a model fitted to full electron-phonon transport (PBEsol, on bands fitted to HSE06's, with spin-orbit coupling) predicts that ZnBeS2 (#122) (carriers: both) has a best power factor with holes, as a mean over directions, by a model fitted to full matrix elements of 14 μW/(cm K²).